1. AlGeTa4 [I422]: DFT (PBEsol) lowest Γ-point phonon frequency excluding acoustic modes (imaginary reported as negative) 93.63 cm^-1
2. Sb2Ti6Zn [P-62m]: DFT (PBEsol) lowest Γ-point phonon frequency excluding acoustic modes (imaginary reported as negative) 107.2 cm^-1, basal-plane resistivity due to electron-phonon scattering at 300 K 124.9 uOhm cm, ρph(300 K) along c 21.40 uOhm cm, dimensionless electron–phonon coupling λel-ph 0.187, electron mean free path at 300 K 5.085 nm
3. Cu2Ti3 [I4/mmm]: EAM (force field) lowest Γ-point phonon frequency excluding acoustic modes (imaginary reported as negative) 141.7 cm^-1
4. CuZn4 [I4/mmm]: DFT (PBEsol) lowest Γ-point phonon frequency excluding acoustic modes (imaginary reported as negative) 72.26 cm^-1
5. AlInO6SnSr [R3], biaxial ε∥ = -2%, (11-20) plane: DFT (PBEsol) lowest Γ-point phonon frequency excluding acoustic modes (imaginary reported as negative) 109.5 cm^-1, average high-frequency dielectric constant 3.512, orientationally averaged refractive index in the long-wavelength limit 1.874
6. AlBr6CdRb [P312]: PET-OMAD-S (machine-learned potential) lowest Γ-point phonon frequency excluding acoustic modes (imaginary reported as negative) 30.51 cm^-1
7. AgLaO [P4/nmm]: HISS lowest Γ-point phonon frequency excluding acoustic modes (imaginary reported as negative) 43.40 cm^-1
8. ordered Mg0.25Cd0.75Te [R3m]: r2SCAN meta-GGA lowest Γ-point phonon frequency excluding acoustic modes (imaginary reported as negative) 24.32 cm^-1, lattice thermal conductivity (κxx + κyy + κzz)/3 at 300 K 5.020 W m⁻¹ K⁻¹, lattice thermal conductivity κ⊥ (normal to c) at 300 K 5.482 W m⁻¹ K⁻¹, average κL at 300 K (isotopically pure) 5.121 W m⁻¹ K⁻¹
9. IrRhTi4 [P4/mmm]: HISS lowest Γ-point phonon frequency excluding acoustic modes (imaginary reported as negative) 109.9 cm^-1
10. FH2K3 [Immm]: DFT (PBEsol) lowest Γ-point phonon frequency excluding acoustic modes (imaginary reported as negative) 92.51 cm^-1, average high-frequency dielectric constant 2.539, orientationally averaged refractive index in the long-wavelength limit 1.594
11. AsPd2SiSr [I4mm]: rev-vdW-DF2 lowest Γ-point phonon frequency excluding acoustic modes (imaginary reported as negative) 72.97 cm^-1
12. CaCu2ScSn2 [P-3m1]: DFT (PBEsol) lowest Γ-point phonon frequency excluding acoustic modes (imaginary reported as negative) 67.34 cm^-1
13. vanadium(IV) selenide [Pbca], at the lattice parameters of HfSe2: MACE-MPA-0 (machine-learned potential) lowest Γ-point phonon frequency excluding acoustic modes (imaginary reported as negative) -39.41 cm^-1
14. NbCo4Ag [F-43m]: HSE06 hybrid DFT (remark: doubtful: the run may have ended in a false, metastable or unconverged electronic or spin state) lowest Γ-point phonon frequency excluding acoustic modes (imaginary reported as negative) -233.6 cm^-1
15. W2SO5 [P4mm]: MACE-MPA-0 (machine-learned potential) (remark: doubtful: it relaxed to a cell whose proportions differ from the given one's by over 8%) lowest Γ-point phonon frequency excluding acoustic modes (imaginary reported as negative) -85.46 cm^-1
16. In2O5Pb2 [P4/mmm]: AM05 lowest Γ-point phonon frequency excluding acoustic modes (imaginary reported as negative) -173.8 cm^-1
17. titanite-type CaGe2O5 [C2/c]: HSE06 hybrid DFT lowest Γ-point phonon frequency excluding acoustic modes (imaginary reported as negative) 86.30 cm^-1
18. 1T-tantalum disulphide, uniaxial strain ∥ [11-20]: +3.6%, transverse dimensions constant: HSE06+D3(BJ) lowest Γ-point phonon frequency excluding acoustic modes (imaginary reported as negative) 230.5 cm^-1
19. Li2InGaS4 [I-4]: optB88-vdW lowest Γ-point phonon frequency excluding acoustic modes (imaginary reported as negative) 100.9 cm^-1
20. GaLiO4Zn2 [I-42m]: MACE-MPA-0 (machine-learned potential) lowest Γ-point phonon frequency excluding acoustic modes (imaginary reported as negative) 147.6 cm^-1
21. HRhS2 [Pmn21], biaxial ε∥ = +1%, (010) plane: PET-OMAD-S+D3(BJ) (machine-learned potential) lowest Γ-point phonon frequency excluding acoustic modes (imaginary reported as negative) 84.11 cm^-1
22. B3CHf2Zr4 [C2]: PET-OMAD-S (machine-learned potential) lowest Γ-point phonon frequency excluding acoustic modes (imaginary reported as negative) 74.74 cm^-1
23. InLu2O6Sn3 [C2/m], biaxial ε∥ = -3%, (010) plane: DFT (PBEsol) lowest Γ-point phonon frequency excluding acoustic modes (imaginary reported as negative) 32.38 cm^-1
24. beta-disodium disulfide [P63/mmc], biaxial ε∥ = +3%, (0001) plane: DFT (PBEsol) lowest Γ-point phonon frequency excluding acoustic modes (imaginary reported as negative) 64.98 cm^-1, lattice thermal conductivity (κxx + κyy + κzz)/3 at 300 K 1.060 W m⁻¹ K⁻¹, lattice thermal conductivity κ⊥ (normal to c) at 300 K 1.249 W m⁻¹ K⁻¹, lattice thermal conductivity κL along c at 300 K 0.684 W m⁻¹ K⁻¹, average κL at 300 K (isotopically pure) 1.061 W m⁻¹ K⁻¹
25. S3Se3Sn2Zr [P3m1], at a pressure of 2 GPa: rVV10 lowest Γ-point phonon frequency excluding acoustic modes (imaginary reported as negative) 25.23 cm^-1
26. Y2ZnSb4 [P-4m2]: PET-MAD-S 1.6 (machine-learned potential) lowest Γ-point phonon frequency excluding acoustic modes (imaginary reported as negative) 58.31 cm^-1
27. F6LiRbZn [P312], at the lattice parameters of RbLiHgF6: DFT (PBEsol) lowest Γ-point phonon frequency excluding acoustic modes (imaginary reported as negative) 53.22 cm^-1
28. L12 Ag3In: BEEF-vdW lowest Γ-point phonon frequency excluding acoustic modes (imaginary reported as negative) 83.13 cm^-1
29. As2In3P [Pmm2]: r2SCAN meta-GGA lowest Γ-point phonon frequency excluding acoustic modes (imaginary reported as negative) 42.45 cm^-1, lattice thermal conductivity (κxx + κyy + κzz)/3 at 300 K 29.51 W m⁻¹ K⁻¹, average κL at 300 K (isotopically pure) 29.57 W m⁻¹ K⁻¹
30. Hg2Zn3S2Te3 [R3m]: PET-OMat-S (machine-learned potential) lowest Γ-point phonon frequency excluding acoustic modes (imaginary reported as negative) 16.22 cm^-1
31. Bi2FO4Sc [C2/m], at the lattice parameters of Bi2TlO4F: r2SCAN meta-GGA lowest Γ-point phonon frequency excluding acoustic modes (imaginary reported as negative) -42.63 cm^-1, average high-frequency dielectric constant 5.417, orientationally averaged refractive index in the long-wavelength limit 2.327
32. B2GaNP2 [P3m1]: PET-OMAD-S (machine-learned potential) lowest Γ-point phonon frequency excluding acoustic modes (imaginary reported as negative) 135.4 cm^-1, lattice thermal conductivity (κxx + κyy + κzz)/3 at 300 K 114.2 W m⁻¹ K⁻¹, lattice thermal conductivity κ⊥ (normal to c) at 300 K 137.4 W m⁻¹ K⁻¹, lattice thermal conductivity κL along c at 300 K 67.70 W m⁻¹ K⁻¹, average κL at 300 K (isotopically pure) 123.9 W m⁻¹ K⁻¹